PbP2O7 (space group P21)
functional: r²SCAN
electron effective mass mn* (density of states): 0.71 m0
NC (300 K): 1.5e+19 cm^-3
CB1–CB2 separation: 1.29 eV
hole mass: 8.2 m0
density-of-states mass md* for holes: 9.4 m0
effective valence band density of states (300 K): 7.2e+20 cm^-3

Co4PdPt3 (space group #8), +2.25% shear strain between [100] and [010]
functional: PET-OMat-S (machine-learned potential)
shear stress component: 1.574 GPa